First-principles data

With r²SCAN+U, we obtain for KZrVF7 (Pnna) a F 2p orbital occupancy per atom of 5.6 and a band center ε_2p − E_VBM of occupied F states of -6.23 eV.

Calculations on electrons as charge carriers in tetragonal LiSrN (P42/mmc, tetragonal) with HSE06 + spin-orbit coupling yield a Seebeck coefficient (1e+18 cm⁻³ doping, 600 K) of -418 uV/K, a Seebeck coefficient (1e+19 cm⁻³ doping, 600 K) of -226 uV/K and a Seebeck coefficient (1e+20 cm⁻³ doping, 600 K) of -78 uV/K.

Calculations on tetragonal NiPt2Zn3 (P4/mmm, tetragonal) with DFT-r2SCAN yield a bulk resistivity times mean free path along the axis where the product is largest of 12.7 ×10⁻¹⁶ Ω m².

Calculations on cubic SiF3 (Fm-3m, cubic) with DFT-PBEsol yield a lowest q = 0 optical phonon frequency ν_opt (minus sign if imaginary) of -49.75 cm-1, a relative permittivity εr (electronic contribution, averaged over directions) of 2.421, a long-wavelength refractive index n∞ averaged over polarisation directions of 1.556 and a signed birefringence (nε − nω) of 0.000.

With WC, we obtain for triclinic MgCu2SiS2TeSe (P1, triclinic) a formation energy per atom of -0.5 eV atom⁻¹.

Calculations on rhombohedral La2BiTe (R-3m, rhombohedral) with r²SCAN+rVV10 yield a reflectance (λ = 450 nm) of 35 %, a reflectance (λ = 550 nm) of 31 %, a reflectance (λ = 633 nm) of 31 % and a reflectance (λ = 650 nm) of 30 %.

Calculations on Cs2PbSnI6 (P4/mmm) with r²SCAN+rVV10 yield a band center ε_5s − E_VBM of occupied Sn states of -6.39 eV, a Sn 5p orbital occupancy per atom of 1.8, an I 5p orbital occupancy per atom of 5.4 and a band center ε_5p − E_VBM of occupied I states of -2.77 eV.

Calculations on a random alloy of Cu0.5Ag0.5InTe2 (I-42d) with r²SCAN+rVV10 yield an average Cu–Te nearest-neighbor distance of 2.58 angstrom and an average Ag–Te nearest-neighbor distance of 2.76 angstrom.

Calculations on Pt(001) on ZrO2(210) (polar orthorhombic hafnia structure) with r²SCAN+rVV10 (remark: this method failed a lab check: a work of adhesion's change between two substrates) yield a work of interfacial separation per unit area of 1.76 J/m², a work of adhesion (lesser of the work of separation and twice the metal surface energy) of 1.76 J/m² and a Young contact angle θY of 107 deg.

Calculations on rhombohedral Ba8Sr6Pt (R-3, rhombohedral) with DFT-r2SCAN yield a volume of 60 Å³ per atom.

With DFT-r2SCAN, we obtain for orthorhombic LaMn2SiN (Cmcm, orthorhombic) an elastic shear modulus of 73.5 GPa, an E of 176 GPa, a Poisson ratio of 0.20, a volumetric mass density of 6.02 g/cc, a bulk modulus (K) of 96.1 GPa and a universal anisotropy index A^U of 0.14.

Calculations on monoclinic ordered Cu2ZnSiSe3.5S0.5 (Pm, monoclinic) with PET-OMAD-S (machine-learned potential) yield a K0 of 71 GPa.

With r²SCAN+rVV10, we obtain for monoclinic ordered GaAlTe1.5Se1.5 (Cm, monoclinic) (remark: without LO-TO splitting) a highest-frequency Γ mode without LO–TO splitting of 310 cm-1.

With DFT-r2SCAN, we obtain for rhombohedral Ti5Ta2Ir2C6 (R-3m, rhombohedral) an elastic shear modulus of 156 GPa and an E of 393 GPa.

With r²SCAN+U, we obtain for tetragonal MgWOF5 (P4, tetragonal) a K0 of 46 GPa.

With DFT-r2SCAN, we obtain for rhombohedral HgGa4P4Se (R3m, rhombohedral) an average on-site IFC (Hg) of 92 N/m, an average on-site IFC (Ga) of 165 N/m, an average on-site IFC (P) of 193 N/m and an average on-site IFC (Se) of 127 N/m.

Calculations on monoclinic ScNbO4 (C2/c, monoclinic) with DFT-r2SCAN yield a formation energy per atom of -3.3 eV atom⁻¹.

Calculations on monoclinic B4C (Cm, monoclinic) with PET-OMAD, Reuss's bound at 300 K, on a structure that the potential relaxed and DFT didn't yield a K0 of 209 GPa. When B4C (rhombohedral, R-3m) is measured, the bulk modulus is 254 GPa (298 K).

With DFT-r2SCAN, we obtain for FePd9Al2 (P4/mmm) a largest local spin moment inside an integration sphere of 3.56 μB.

With HSE06+BSE, we obtain for tetragonal CClN (I4mm, tetragonal) (6 GPa) an EB of the lowest-lying direct exciton of 1.851 eV and a refractive index at 589 nm including excitonic effects of 1.861.

Calculations on cubic RuRhGaSi (F-43m, cubic) with DFT-r2SCAN yield an unscreened plasma frequency of 4.07 eV, a root-mean-square Fermi velocity of 5.38 ×10⁵ m/s and a product of electrical resistivity ρ and carrier mean free path λ of 21.2 ×10⁻¹⁶ Ω m².

With DFT-r2SCAN, we obtain for tetragonal UNiGa5 (P4/mmm, tetragonal) a ħω_p (intraband, unscreened) of 3.73 eV, a lowest bare plasma energy over all polarisations of 2.26 eV, an energy of the lowest plasmon mode of 14.81 eV, a solar absorptance at zero transmittance of 41 %, a daylight transmittance of a 10 nm film of 17 % and a spectral width of the hyperbolic regime of 0.00 eV.

With DFT-r2SCAN, we obtain for tetragonal MnPt5Ga (P4/mmm, tetragonal) a partial DOS of Mn 3d states at EF per eV and Mn atom of 0.31, a partial DOS of Pt 5d states at EF per eV and Pt atom of 0.72, a partial DOS of Ga 4s states at EF per eV and Ga atom of 0.051 and a partial DOS of Ga 4p states at EF per eV and Ga atom of 0.25.

With r²SCAN+rVV10, we obtain for rhombohedral KCu4As2 (R-3m, rhombohedral) a calculated bandgap energy of 0.0 eV.

Calculations on monoclinic HgNi5Br12 (C2/m, monoclinic) with r²SCAN+U+rVV10 yield an E above hull of 17 meV/atom, a volumetric mass density of 5.45 g/cc and a spin-orbit-corrected formation energy per atom of -0.624 eV atom⁻¹.

Calculations on tetragonal Rh5Ga4Sn (P4/mmm, tetragonal) with DFT-r2SCAN yield a C11 of 317 GPa, a C12 of 128 GPa, a C13 of 148 GPa, a C33 of 293 GPa, a C44 of 41.7 GPa and a C66 of 60.4 GPa.

With DFT-r2SCAN, we obtain for trigonal Y2HfAs3 (P-3m1, trigonal) a zz component of the Y electric-field-gradient tensor in its principal axis system of 0.34 ×10²¹ V/m², an EFG asymmetry (Y) of 0.00, a zz component of the Hf electric-field-gradient tensor in its principal axis system of -3.66 ×10²¹ V/m², an EFG asymmetry (Hf) of 0.00, a modulus of the hafnium nuclear quadrupole coupling e²Qq/h of 298 MHz and a position of the highest-frequency peak in the hafnium NQR spectrum of 63.9 MHz.

With r²SCAN+rVV10, we obtain for monoclinic Ba2CuSb2 (C2/m, monoclinic) an interband imaginary permittivity ε″ at 0.5 eV of 0.87, an interband imaginary permittivity ε″ at 0.75 eV of 1.3, an interband imaginary permittivity ε″ at 1 eV of 2.5, an interband imaginary permittivity ε″ at 1.25 eV of 5.0, an interband imaginary permittivity ε″ at 1.5 eV of 12 and an interband imaginary permittivity ε″ at 2 eV of 15.

Calculations on rhombohedral Rb4DyHo3Se8 (R-3m, rhombohedral) with r²SCAN+rVV10 yield an E above hull of 0.0 meV/atom and a volumetric mass density of 5.69 g/cc.

With r²SCAN + spin-orbit coupling, we obtain for electrons as charge carriers in orthorhombic C6H8BKN4 (Cmc21, orthorhombic) a Seebeck coefficient (1e+18 cm⁻³ doping, 900 K) of -723 uV/K, a Seebeck coefficient (1e+19 cm⁻³ doping, 900 K) of -525 uV/K, a Seebeck coefficient (1e+20 cm⁻³ doping, 900 K) of -328 uV/K and a Seebeck coefficient (1e+21 cm⁻³ doping, 900 K) of -138 uV/K.

Calculations on tetragonal MgMnIr2 (P4/mmm, tetragonal) with DFT-r2SCAN yield a magnitude of the spin contribution to the manganese magnetic moment in the presence of SOC of 3.50 μB.

With OFR2, we obtain for WOBr3 (C2/m) (-1% uniaxial strain along [100]) a calculated bandgap energy of 0.0 eV.